First-principles data

## trigonal YCuSeS (space group P3m1)
HSE results
computed band-gap energy: 2.2 eV

## Au3AgZn4 (space group R-3m), at 20 GPa
r2SCAN+SOC results
computed band-gap energy: 0.0 eV

## cubic AgCdIrH₆ (space group F4̄3m)
HSE results
computed band-gap energy: 3.5 eV

## SrPdAl3 (space group Pnma)
r²SCAN results
computed band-gap energy: 0.0 eV

## CoNiP2 (space group Pmc21)
r²SCAN results
computed band-gap energy: 0.0 eV

## orthorhombic ordered Si₀.₅Sn₀.₅O₂ (space group Cmmm)
DD-RSH-CAM results
computed band-gap energy: 5.9 eV

## Tl2BaSe2 (space group R-3m)
HSE06+D3 results
computed band-gap energy: 1.9 eV

## monoclinic Ni₂RhTe₃ (space group P2₁/m)
HSE results
computed band-gap energy: 0.0 eV

## tetragonal TaAgZnIn (space group P4mm), at the lattice parameters of ZrAgZnIn
HSE results
computed band-gap energy: 0.0 eV

## hexagonal Mn₃GeSn₂ (space group P6/mmm), ferromagnetic
MGGAC results
computed band-gap energy: 0.0 eV

## orthorhombic CsCu₂H₃ (space group Cmcm)
HSE results
computed band-gap energy: 2.6 eV

## Mg2InBi (space group P4/mmm)
r2SCAN+rVV10 results
computed band-gap energy: 0.0 eV

## K2NaCdI6 (space group P1)
r2SCAN+rVV10 results
computed band-gap energy: 0.0 eV

## orthorhombic YCo (space group Cmcm)
HSE results
computed band-gap energy: 0.0 eV

## rhombohedral SrNiCuAl (space group R3m)
GGA-PBEsol results
computed band-gap energy: 0.0 eV

## rhombohedral Ag₅Pb (space group R32)
HSE results
computed band-gap energy: 0.0 eV

## monoclinic Al₇P₆Sb (space group Cm), pressure: 0.5 GPa
HSE results
computed band-gap energy: 1.2 eV

## tetragonal Rb₂PuBr₆ (space group P4/mnc)
HSE results
computed band-gap energy: 2.2 eV

## orthorhombic Li₂SrBr₄ (space group Pnma)
HSE results
computed band-gap energy: 5.4 eV

## orthorhombic Pt₅Cu₆Zn (space group Immm)
HSE results
computed band-gap energy: 0.0 eV

## hexagonal RbKBa₅MgFe₄W₂O₁₉ (space group P6₃mc)
HSE results
computed band-gap energy: 3.3 eV

## monoclinic BaBe(AsO₄)F (space group Cc)
HSE results
computed band-gap energy: 6.7 eV

## K2PuO2Cl4 (space group C2/m)
r2SCAN+U results
computed band-gap energy: 1.7 eV

## monoclinic PrErS₃ (space group P2₁/m)
r²SCAN results
remark: 4f levels left out
computed band-gap energy: 0.9 eV

## tetragonal AgInSe₂, uniaxial [001] strain of +0.8%
HSE results
computed band-gap energy: 1.0 eV
observed: unstrained AgInSe2 (chalcopyrite, I-42d): band gap = 1.2 eV (direct)

## tetragonal Cu₂GaBS₄ (space group I4̄)
HSE results
computed band-gap energy: 3.0 eV

## orthorhombic Sr₂Ca₅Sn₃N₂ (space group Cmmm)
HSE results
computed band-gap energy: 0.0 eV

## orthorhombic Ge₃Te₄ (space group Pnma)
r²SCAN results
computed band-gap energy: 0.1 eV

## orthorhombic LaNi₂Al₁₀ (space group Cmcm)
r²SCAN results
computed band-gap energy: 0.0 eV

## rhombohedral Ba₃SrGa₃Al₃O₁₂Te (space group R3c)
HSE results
computed band-gap energy: 3.3 eV

## orthorhombic GaAl₃N₃P (space group Amm2)
vdW-DF3-opt2 results
computed band-gap energy: 0.0 eV

## tetragonal La₁₂AlSn₃ (space group P4/mmm)
HSE12 results
computed band-gap energy: 0.0 eV